First-principles data

| crystal | symmetry | case | method | result |
|---|---|---|---|---|
| orthorhombic Se$_{4}$SnSr$_{3}$ | No. 25 | - | r²SCAN+rVV10 and r²SCAN | largest shear thickness coupling k2 6.3 %; largest clamped film e31f 0.61 C/m²; largest harvesting figure 1.5 GPa |
| tetragonal NbRhTa$_{2}$ | No. 131 | - | r²SCAN | plasma frequency 3.79 eV; rms Fermi velocity 4.69 ×10⁵ m/s; resistivity times mean free path 16.7 ×10⁻¹⁶ Ω m²; lowest plasma frequency 3.70 eV; highest plasma frequency 3.83 eV; resistivity times mean free path along best axis 15.9 ×10⁻¹⁶ Ω m² |
| Ba2Zn3 | R-3m | on the lattice of Ba2Au3 | BEEF-vdW | density of states within about 0.2 eV of the Fermi level 1.167 states/eV per atom |
| In2AuPt3Ce4 | Amm2, no. 38 | - | GGA-PBEsol | bulk modulus 105 GPa |
| Cd(0001) on ZnAl2O4(001) (spinel structure) | - | - | r²SCAN+rVV10 with HSE06 band edges | electron barrier 2.34 eV |
| Mo2V2S3Te5 | P3m1 | - | PBEsol+SOC | density of states within about 0.4 eV of the Fermi level 0.394 states/eV per atom; largest spin moment on one atom 0.722 μB; largest orbital moment on one atom, in size 0.031 μB |
| hexagonal LaMg$_{2}$ | No. 191 | - | r²SCAN | mean Bader charge (La) 0.49 e; mean Bader charge (Mg) -0.25 e |
| Rb2BaBr4 | I-42d | - | PBEsol, with the gap widened to HSE06's | electronic permittivity with the gap widened to HSE06's 2.9; static permittivity with the gap widened to HSE06's 8.5 |